First-principles data

We ran r2SCAN + SOC on conduction electrons in monoclinic Sn2SiS4 (P21/c) and found that its highest power factor over relaxation time (300 K) is 15 ×10¹⁰ W/(m K² s), its highest power factor over relaxation time (600 K) is 32 ×10¹⁰ W/(m K² s) and its highest power factor over relaxation time (900 K) is 38 ×10¹⁰ W/(m K² s).

We ran r2SCAN + SOC on conduction electrons in monoclinic TlPO3 (P21/c) and found that its highest power factor over relaxation time (300 K) is 6.7 ×10¹⁰ W/(m K² s), its highest power factor over relaxation time (600 K) is 14 ×10¹⁰ W/(m K² s) and its highest power factor over relaxation time (900 K) is 21 ×10¹⁰ W/(m K² s).

We ran r2SCAN + SOC on conduction electrons in monoclinic Al(SO4)F (C2/c) and found that its highest power factor over relaxation time (300 K) is 3.0 ×10¹⁰ W/(m K² s), its highest power factor over relaxation time (600 K) is 8.4 ×10¹⁰ W/(m K² s) and its highest power factor over relaxation time (900 K) is 15 ×10¹⁰ W/(m K² s).

We ran r2SCAN + SOC on conduction electrons in cubic Y3Cu3Sb4 (I-43d) (remark: The undoped crystal's own electrons and holes change the coefficient by 10 μV/K or more up to 10¹⁹ per cm³ at 600 K and up to 10¹⁹ at 900 K, and the second set's often at heavier doping and lower temperature too. Those values hang on the gap, and on giving electrons and holes the same relaxation time. r2SCAN usually makes a gap too narrow. HSE06 gives these bands a gap of 0.51 eV) and found that its highest power factor over relaxation time (with a coefficient of at least 100 microvolt per K, 600 K) is 10 ×10¹⁰ W/(m K² s) and its highest power factor over relaxation time (with a coefficient of at least 100 microvolt per K, 900 K) is 19 ×10¹⁰ W/(m K² s).

We ran r2SCAN + SOC on conduction electrons in K2NiF4-type Ba2ZrS4 (remark: The undoped crystal's own electrons and holes change the coefficient by 10 μV/K or more up to 10¹⁸ per cm³ at 900 K, and the second set's often at heavier doping and lower temperature too. Those values hang on the gap, and on giving electrons and holes the same relaxation time. r2SCAN usually makes a gap too narrow. HSE06 gives these bands a gap of 1.35 eV) and found that its highest power factor over relaxation time (300 K) is 7.3 ×10¹⁰ W/(m K² s), its highest power factor over relaxation time (600 K) is 14 ×10¹⁰ W/(m K² s) and its highest power factor over relaxation time (900 K) is 20 ×10¹⁰ W/(m K² s).

When electrons in In2WO6 (P42/mnm) is calculated with HSE06 + SOC, the highest power factor over relaxation time (300 K) is 3.7 ×10¹⁰ W/(m K² s), the highest power factor over relaxation time (600 K) is 10 ×10¹⁰ W/(m K² s) and the highest power factor over relaxation time (900 K) is 18 ×10¹⁰ W/(m K² s).

We ran r2SCAN + SOC on p-type transport in orthorhombic GaBF4 (Pnma) (remark: The holes are so heavy that they may hop rather than move in bands, which the calculation assumes) and found that its highest power factor over relaxation time (300 K) is 14 ×10¹⁰ W/(m K² s), its highest power factor over relaxation time (600 K) is 19 ×10¹⁰ W/(m K² s) and its highest power factor over relaxation time (900 K) is 22 ×10¹⁰ W/(m K² s).

When holes in MgTa2O6 (P321) is calculated with r2SCAN + SOC, the highest power factor over relaxation time (300 K) is 25 ×10¹⁰ W/(m K² s), the highest power factor over relaxation time (600 K) is 27 ×10¹⁰ W/(m K² s) and the highest power factor over relaxation time (900 K) is 25 ×10¹⁰ W/(m K² s).

When holes in GaAlN2 (I-42d) is calculated with HSE06 + SOC, the highest power factor over relaxation time (300 K) is 30 ×10¹⁰ W/(m K² s), the highest power factor over relaxation time (600 K) is 77 ×10¹⁰ W/(m K² s) and the highest power factor over relaxation time (900 K) is 120 ×10¹⁰ W/(m K² s).

When electrons in BaGe2As2 (P42mc) is calculated with HSE06 + SOC, the highest power factor over relaxation time (300 K) is 10 ×10¹⁰ W/(m K² s), the highest power factor over relaxation time (600 K) is 27 ×10¹⁰ W/(m K² s) and the highest power factor over relaxation time (900 K) is 40 ×10¹⁰ W/(m K² s).

We ran HSE06 + SOC on electrons in Zn4OF6 (P42/nmc) and found that its highest power factor over relaxation time (300 K) is 2.7 ×10¹⁰ W/(m K² s), its highest power factor over relaxation time (600 K) is 7.5 ×10¹⁰ W/(m K² s) and its highest power factor over relaxation time (900 K) is 13 ×10¹⁰ W/(m K² s).

We ran HSE06 + SOC on p-type transport in orthorhombic ZrSe5 (Cmcm) and found that its highest power factor over relaxation time (300 K) is 13 ×10¹⁰ W/(m K² s), its highest power factor over relaxation time (600 K) is 26 ×10¹⁰ W/(m K² s) and its highest power factor over relaxation time (900 K) is 47 ×10¹⁰ W/(m K² s).

We ran r2SCAN + SOC on holes in Au3ScO6 (P-1) (remark: The undoped crystal's own electrons and holes change the coefficient by 10 μV/K or more up to 10¹⁸ per cm³ at 900 K, and the second set's often at heavier doping and lower temperature too. Those values hang on the gap, and on giving electrons and holes the same relaxation time. r2SCAN usually makes a gap too narrow. HSE06 gives these bands a gap of 2.52 eV) and found that its highest power factor over relaxation time (with a coefficient of at least 100 microvolt per K, 300 K) is 9.1 ×10¹⁰ W/(m K² s).

When p-type transport in orthorhombic HfPdSi (Pnma) is calculated with r2SCAN + SOC (remark: The undoped crystal's own electrons and holes change the coefficient by 10 μV/K or more up to 10²⁰ per cm³ at 300 K, up to 10²¹ at 600 K and up to 10²¹ at 900 K, and the second set's often at heavier doping and lower temperature too. Those values, of which some even have their sign reversed, hang on the overlap, and on giving electrons and holes the same relaxation time. HSE06 gives these bands no gap), the highest power factor over relaxation time (300 K) is 11 ×10¹⁰ W/(m K² s), the highest power factor over relaxation time (600 K) is 18 ×10¹⁰ W/(m K² s) and the highest power factor over relaxation time (900 K) is 15 ×10¹⁰ W/(m K² s).

When conduction electrons in tetragonal Cs3ZnCl5 (I4/mcm) is calculated with r2SCAN + SOC, the highest power factor over relaxation time (300 K) is 2.7 ×10¹⁰ W/(m K² s), the highest power factor over relaxation time (600 K) is 7.3 ×10¹⁰ W/(m K² s) and the highest power factor over relaxation time (900 K) is 12 ×10¹⁰ W/(m K² s).

We ran r2SCAN + SOC on holes in GeAsTe3 (P-31m) (remark: The undoped crystal's own electrons and holes change the coefficient by 10 μV/K or more up to 10¹⁹ per cm³ at 600 K and up to 10²⁰ at 900 K, and the second set's often at heavier doping and lower temperature too. Those values, of which some even have their sign reversed, hang on the gap, and on giving electrons and holes the same relaxation time. r2SCAN usually makes a gap too narrow. HSE06 gives these bands a gap of 0.53 eV) and found that its highest power factor over relaxation time (300 K) is 14 ×10¹⁰ W/(m K² s), its highest power factor over relaxation time (600 K) is 29 ×10¹⁰ W/(m K² s) and its highest power factor over relaxation time (900 K) is 45 ×10¹⁰ W/(m K² s).

When holes in Zn2GeTe4 (I-42m) is calculated with r2SCAN + SOC (remark: The undoped crystal's own electrons and holes change the coefficient by 10 μV/K or more up to 10¹⁸ per cm³ at 600 K and up to 10¹⁹ at 900 K, and the second set's often at heavier doping and lower temperature too. Those values hang on the gap, and on giving electrons and holes the same relaxation time. r2SCAN usually makes a gap too narrow. HSE06 gives these bands a gap of 0.88 eV), the highest power factor over relaxation time (300 K) is 6.9 ×10¹⁰ W/(m K² s), the highest power factor over relaxation time (600 K) is 20 ×10¹⁰ W/(m K² s) and the highest power factor over relaxation time (900 K) is 36 ×10¹⁰ W/(m K² s).

When p-type transport in monoclinic Li2O2 (C2/m) is calculated with HSE06 + SOC, the highest power factor over relaxation time (300 K) is 18 ×10¹⁰ W/(m K² s), the highest power factor over relaxation time (600 K) is 52 ×10¹⁰ W/(m K² s) and the highest power factor over relaxation time (900 K) is 73 ×10¹⁰ W/(m K² s).

When electrons in ZnSiO3 (Ibam) is calculated with r2SCAN + SOC, the highest power factor over relaxation time (300 K) is 2.8 ×10¹⁰ W/(m K² s), the highest power factor over relaxation time (600 K) is 7.7 ×10¹⁰ W/(m K² s) and the highest power factor over relaxation time (900 K) is 14 ×10¹⁰ W/(m K² s).

We ran r2SCAN + SOC on p-type transport in orthorhombic CdBeSe2 (Pna21) and found that its highest power factor over relaxation time (300 K) is 5.7 ×10¹⁰ W/(m K² s), its highest power factor over relaxation time (600 K) is 16 ×10¹⁰ W/(m K² s) and its highest power factor over relaxation time (900 K) is 26 ×10¹⁰ W/(m K² s).

We ran HSE06 + SOC on conduction electrons in monoclinic Sn3SeS3 (P21/m) and found that its highest power factor over relaxation time (with a coefficient of at least 100 microvolt per K, 300 K) is 2.7 ×10¹⁰ W/(m K² s).

We ran r2SCAN + SOC on conduction electrons in monoclinic CaBO2(OH) (P21/c) and found that its highest power factor over relaxation time (300 K) is 3.1 ×10¹⁰ W/(m K² s), its highest power factor over relaxation time (600 K) is 8.5 ×10¹⁰ W/(m K² s) and its highest power factor over relaxation time (900 K) is 16 ×10¹⁰ W/(m K² s).

We ran r2SCAN + SOC on holes in BiF3 (Pnma) and found that its highest power factor over relaxation time (300 K) is 17 ×10¹⁰ W/(m K² s), its highest power factor over relaxation time (600 K) is 35 ×10¹⁰ W/(m K² s) and its highest power factor over relaxation time (900 K) is 47 ×10¹⁰ W/(m K² s).

When conduction electrons in rhombohedral Ca2YBiO6 (R3) is calculated with r2SCAN + SOC, the highest power factor over relaxation time (with a coefficient of at least 100 microvolt per K, 300 K) is 11 ×10¹⁰ W/(m K² s).

When conduction electrons in orthorhombic Sr2ZnO3 (Pnma) is calculated with HSE06 + SOC, the highest power factor over relaxation time (300 K) is 2.4 ×10¹⁰ W/(m K² s), the highest power factor over relaxation time (600 K) is 6.8 ×10¹⁰ W/(m K² s) and the highest power factor over relaxation time (900 K) is 12 ×10¹⁰ W/(m K² s).

When conduction electrons in orthorhombic Ba2InSbSe5 (Cmc21) is calculated with HSE06 + SOC, the highest power factor over relaxation time (300 K) is 8.5 ×10¹⁰ W/(m K² s), the highest power factor over relaxation time (600 K) is 20 ×10¹⁰ W/(m K² s) and the highest power factor over relaxation time (900 K) is 31 ×10¹⁰ W/(m K² s).

When conduction electrons in triclinic CaBi2F12 (P-1) is calculated with r2SCAN + SOC, the highest power factor over relaxation time (300 K) is 4.1 ×10¹⁰ W/(m K² s), the highest power factor over relaxation time (600 K) is 9.2 ×10¹⁰ W/(m K² s) and the highest power factor over relaxation time (900 K) is 12 ×10¹⁰ W/(m K² s).

We ran r2SCAN + SOC on p-type transport in orthorhombic Sr3CaO4 (Cmmm) and found that its highest power factor over relaxation time (300 K) is 42 ×10¹⁰ W/(m K² s), its highest power factor over relaxation time (600 K) is 94 ×10¹⁰ W/(m K² s) and its highest power factor over relaxation time (900 K) is 120 ×10¹⁰ W/(m K² s).

When electrons in 2-MnP4 (P-1) is calculated with HSE06 + SOC, the highest power factor over relaxation time (300 K) is 22 ×10¹⁰ W/(m K² s), the highest power factor over relaxation time (600 K) is 55 ×10¹⁰ W/(m K² s) and the highest power factor over relaxation time (900 K) is 78 ×10¹⁰ W/(m K² s).

We ran r2SCAN + SOC on conduction electrons in tetragonal CsPbBr3 and found that its highest power factor over relaxation time (with a coefficient of at least 100 microvolt per K, 600 K) is 5.2 ×10¹⁰ W/(m K² s) and its highest power factor over relaxation time (with a coefficient of at least 100 microvolt per K, 900 K) is 11 ×10¹⁰ W/(m K² s).

When p-type transport in monoclinic BaIn2As2 (P2/m) is calculated with r2SCAN + SOC (remark: The undoped crystal's own electrons and holes change the coefficient by 10 μV/K or more up to 10¹⁸ per cm³ at 600 K and up to 10¹⁹ at 900 K, and the second set's often at heavier doping and lower temperature too. Those values hang on the gap, and on giving electrons and holes the same relaxation time. r2SCAN usually makes a gap too narrow. HSE06 gives these bands a gap of 0.67 eV), the highest power factor over relaxation time (300 K) is 3.9 ×10¹⁰ W/(m K² s), the highest power factor over relaxation time (600 K) is 9.1 ×10¹⁰ W/(m K² s) and the highest power factor over relaxation time (900 K) is 16 ×10¹⁰ W/(m K² s).

We ran HSE06 + SOC on electrons in Ba2P2S6 (P21/c) and found that its highest power factor over relaxation time (300 K) is 17 ×10¹⁰ W/(m K² s), its highest power factor over relaxation time (600 K) is 25 ×10¹⁰ W/(m K² s) and its highest power factor over relaxation time (900 K) is 28 ×10¹⁰ W/(m K² s).